{"formula": "ScNbP2", "sg": "R-3m", "xc": "DFT (PBEsol)", "θD from elastic constants [K]": 533.0}
{"formula": "Ga3AlAsSb3", "sg": "Pmm2", "xc": "SevenNet-0 (machine-learned potential)", "θD from elastic constants [K]": 209.8}
{"formula": "YNi4Ga", "sg": "Cmmm", "xc": "DFT (PBEsol)", "θD from elastic constants [K]": 420.9}
{"formula": "Sr2Au2AsPO8", "sg": "Amm2", "xc": "MACE-MPA-0 (machine-learned potential)", "θD from elastic constants [K]": 297.8}
{"formula": "TaNb4Se4", "sg": "I4/m", "xc": "PET-MAD-S 1.6 (machine-learned potential)", "θD from elastic constants [K]": 321.5}
{"formula": "In5Sn6", "sg": "C2/m", "xc": "DFT (r2SCAN)", "θD from elastic constants [K]": 165.1}
{"formula": "MgZrCo2Ni2", "sg": "Imm2", "case": "superlattice period 1 + 1", "xc": "PET-OMat-S (machine-learned potential)", "θD from elastic constants [K]": 435.8}
{"formula": "InAl2P2Bi", "sg": "Cm", "xc": "DFT (LDA)", "θD from elastic constants [K]": 299.7}
{"formula": "Rb2KNbO4", "sg": "I-42m", "xc": "hybrid DFT (HSE06)", "θD from elastic constants [K]": 202.4}